According to r2SCAN+rVV10, tetragonal MnInAlTe4 (No. 82) has a bulk modulus of 30 GPa.
According to r2SCAN+rVV10, AuIn8As7S32 (P1) has a bulk modulus of 22 GPa.
At the r²SCAN level, hexagonal TmCuAl (No. 189) shows a bulk modulus of 95 GPa.
At the r²SCAN level, rhombohedral SnNb3(PO4)6 (No. 146) shows a bulk modulus of 65 GPa.
At the r2SCAN+rVV10 level, tetragonal BiUTe (No. 129) shows a bulk modulus of 61 GPa.
At the r²SCAN level, tetragonal Sc2Mg3Zr (No. 123) shows a bulk modulus of 58 GPa.
At the r²SCAN level, rhombohedral Cu3O2 (No. 166) shows a bulk modulus of 56 GPa.
At the GGA-PBEsol level, TiAlSe (P4/nmm) shows a bulk modulus of 106 GPa.
At the r²SCAN level, orthorhombic BaB2Se6 (No. 64) shows a bulk modulus of 25 GPa.
At the GGA-PBEsol level, orthorhombic ScGaAl (No. 62) shows a bulk modulus of 91 GPa.
At the PET-OMat-S+D3(BJ) (machine-learned potential) level, Cd7Se5Te2 (R3m) shows a bulk modulus of 46 GPa.
According to SevenNet-l3i5 (machine-learned potential), Hf3Zr3Pt4Ni2 (P-1) (2 + 2 superlattice) has a bulk modulus of 148 GPa.